First-principles data

Q: What does HSE06+BSE give for SrRbCsS2O8 in R3m, No. 160?
A: The E_B of the lowest-lying direct exciton is 1.103 eV and the n_BSE(589 nm) is 1.689.

Task: estimate the HSE06+BSE result for BaHBrCl in Pm, No. 6 (-0.5% equibiaxial strain in (001)).
Answer: E_B of the lowest-lying direct exciton 0.740 eV and n_BSE(589 nm) 1.936